Computed values

1. Mg2CoRhSb2 (Ibam): DFT-r2SCAN shear modulus 40.9 GPa, Young's modulus 106 GPa, Poisson ratio 0.29, density 6.64 g/cm³, hydrostatic bulk modulus 84.4 GPa, universal anisotropy index 0.55
2. Ba2CuSi2O7 (P-421m): DFT-r2SCAN shear modulus 43.0 GPa, Young's modulus 112 GPa, Poisson ratio 0.30, density 4.59 g/cm³, hydrostatic bulk modulus 91.7 GPa, universal anisotropy index 0.18
3. As4S5 (tetraarsenic pentasulfide) (P21/m): r2SCAN+rVV10 shear modulus 9 GPa, Young's modulus 21 GPa
4. Mg7Si8O22(O2) (C2/m): DFT-r2SCAN shear modulus 49 GPa, Young's modulus 125 GPa
5. Co5Al4Si (P4/mmm): DFT-r2SCAN shear modulus 118 GPa, Young's modulus 295 GPa
6. Y3SnTe2 (Immm): r2SCAN+rVV10 shear modulus 38.1 GPa, Young's modulus 95.0 GPa, Poisson ratio 0.25, density 6.02 g/cm³, hydrostatic bulk modulus 62.8 GPa, universal anisotropy index 1.4
7. Mg (elemental magnesium) (R-3m): DFT-r2SCAN shear modulus 21.6 GPa, Young's modulus 54.7 GPa, Poisson ratio 0.27, density 1.78 g/cm³, hydrostatic bulk modulus 39.4 GPa, universal anisotropy index 0.07; vs expt.: Mg (P63/mmc): Poisson's ratio = 0.291 (293 K, isotropic aggregate), bulk modulus = 35.6 GPa (isothermal); Mg (hcp, P63/mmc): shear modulus = 17.2 GPa, Young's modulus = 44.8 GPa, density = 1.7 g/cm³ (293 K)
8. InSe3 (P1): r2SCAN+rVV10 shear modulus 9.4 GPa, Young's modulus 24.4 GPa, Poisson ratio 0.30, density 5.05 g/cm³, hydrostatic bulk modulus 19.9 GPa, universal anisotropy index 3.4
9. SrAg2BiSb (P4/nmm): r2SCAN+rVV10 shear modulus 19.2 GPa, Young's modulus 51.9 GPa, Poisson ratio 0.35, density 7.87 g/cm³, hydrostatic bulk modulus 57.7 GPa, universal anisotropy index 0.23
10. LiCoNi (P-3m1): DFT-r2SCAN shear modulus 27 GPa, Young's modulus 73 GPa
11. TiTaPt2 (Cmmm): DFT-r2SCAN shear modulus 114 GPa, Young's modulus 294 GPa, Poisson ratio 0.29, density 16.3 g/cm³, hydrostatic bulk modulus 236 GPa, universal anisotropy index 0.99
12. La3CS2 (Fddd): DFT-r2SCAN shear modulus 50 GPa, Young's modulus 125 GPa